First-principles data

K2BaV3F12 (space group C2/m) by r2SCAN+U -> unit cell volume 580.7 Å³, number of atoms in the cell 36